{"compound": "tetragonal CuBO2", "space_group": "I-42d", "system": "beryllium at the boron position", "method": "r2SCAN with HSE06 band edges", "remark": "further charges may be stable; Its formation energy is below zero at every Fermi level, so either the crystal takes up this defect in bulk, or a competing phase that would limit it isn't listed", "zero-phonon transition energy for electron capture by the q = 0 defect [eV]": 1.93, "E_rel (e⁻ capture at q = 0) [eV]": 0.68, "mean energy of the phonons coupled to electron capture by a center of charge 0 [meV]": 86, "lower bound to the Huang-Rhys S factor for electron capture at a centre in charge state 0": 7.9, "configuration-coordinate crossing-point barrier for electron capture by the 0 charge state [eV]": 0.57, "emission maximum assuming radiative electron capture by a center of charge 0 [eV]": 1.24}